Calculated properties

With r2SCAN meta-GGA, we obtain for the praseodymium gallium niobium oxide Pr₇GaNb₈O₃₂ [C2, no. 5] (remark: 4f moments left out) a net moment per formula unit of 0.00 μB.

With r2SCAN meta-GGA, we obtain for CrRhPt2 [I-4m2] a net moment per formula unit of 0.00 μB.

Calculations on Th₄GeAs₃ [Pm-3m, no. 221] with DFT (PBEsol) yield a net moment per formula unit of 0.00 μB.

Calculations on Rh5CuIn6 [P-3m1] with r2SCAN+rVV10 yield a net moment per formula unit of 0.00 μB.

Calculations on Li2Ag2Zn2GeSiO8 [P-4] with HSE06 hybrid DFT yield a net moment per formula unit of 0.00 μB.

Calculations on the magnesium vanadium oxide MgV₄O₅ [I4/m, no. 87] with r2SCAN meta-GGA yield a net moment per formula unit of 0.00 μB.

With r2SCAN meta-GGA, we obtain for the magnesium cadmium selenide MgCd₃Se₄ [I-42m, no. 121] a net moment per formula unit of 0.00 μB.

With r2SCAN meta-GGA, we obtain for the Y-Sc-Sn compound YScSn [Pnma, no. 62] a net moment per formula unit of 1.84 μB.